- half-Heusler ScRhTe, wavelength: 355, thickness: 2000, diameter: 50, bias: 3, gap: HSE06, bands: hse06: a photodiode's simulation (drift-diffusion, with HSE06's gap and carriers and r2SCAN's spectrum) bandwidth (BW) as a photodiode 8.04 GHz, QE at 355 nm 100 %, product of 3 dB bandwidth and QE 8.04 GHz, saturation photocurrent per unit area 543.3 A/cm²